Calculated properties

Q: What does PET-MAD-S 1.6 (machine-learned potential) give for Zn$_{6}$SSe$_{5}$ (P3m1, trigonal)?
A: The cell volume (12 atoms) is 266.8 Å³.

Q: What does r2SCAN give for CaLa$_{2}$Cu$_{6}$ (P6/mmm, hexagonal)?
A: The volume of the conventional unit cell is 182.5 Å³ and the number of atoms in the cell is 9.

Task: estimate the MACE-MPA-0 (machine-learned potential) result for CoPdNi (I4mm).
Answer: cell volume 75.48 Å³ and number of formula units Z 2

Task: estimate the SevenNet-0 (machine-learned potential) result for SrFeRuO$_{6}$ (P312, trigonal).
Answer: unit-cell volume (Z = 1) 124.3 Å³

Q: What does PBE give for LiZn$_{3}$ (P6$_{3}$/mmc, hexagonal)?
A: The volume of the unit cell is 115.2 Å³ and the number of atoms in the cell is 8.

Q: What does r2SCAN give for V3PdCu (I4mm)?
A: The volume of the conventional unit cell (10 atoms) is 131.8 Å³.

Q: What does GFN1-xTB (tight binding) give for WSe$_{3}$ (P6/mmm, hexagonal)?
A: The unit cell volume (Z = 3) is 382.3 Å³.

Task: estimate the PBE result for WHfCSi (R3m).
Answer: cell volume (hexagonal axes, 12 atoms) 172.5 Å³ and volume per atom 14.38 Å³

Task: estimate the r2SCAN result for Tb$_{2}$PbTe (I4$_{1}$/amd, tetragonal).
Answer: cell volume V 487.4 Å³, number of atoms in the cell 16 and volume per atom 30.46 Å³

Task: estimate the MACE-MPA-0 (machine-learned potential) result for NaLiLa2Ti4O12 (I4/mmm).
Answer: unit cell volume 476.4 Å³, number of formula units Z 2 and volume per atom 11.91 Å³

Q: What does HSE06 give for RbKNaP (F$\bar{4}$3m, cubic)?
A: The unit-cell volume (16 atoms) is 456.4 Å³.

Task: estimate the r2SCAN+D4 result for alunite (KAl$_{3}$(SO$_{4}$)$_{2}$(OH)$_{6}$).
Answer: cell volume (hexagonal axes) 718.4 Å³ and number of atoms in the cell 78

Task: estimate the r2SCAN result for Ta$_{6}$Zn$_{7}$ (R$\bar{3}$m, rhombohedral).
Answer: volume of the unit cell (hexagonal axes) 595.1 Å³ and number of formula units Z 3

Q: What does r2SCAN give for Bi$_{2}$ScAlO$_{6}$ (P4/mmm, tetragonal)?
A: The unit cell volume (Z = 1) is 118.2 Å³.

Q: What does HSE06 give for BaTeSe2 (P4mm)?
A: The unit cell volume is 126.3 Å³ and the number of formula units Z is 1.

Task: estimate the r2SCAN+U result for ZnV$_{3}$O$_{8}$ (C2/c, monoclinic).
Answer: unit cell volume 1186 Å³ and number of formula units Z 8